DFT results

According to HSE06 with spin-orbit coupling where it matters, averaged at 300 K, over all directions, In3AlSb4 (P-43m) has a ⟨m_h*⟩ (HSE06) of 0.36 m₀.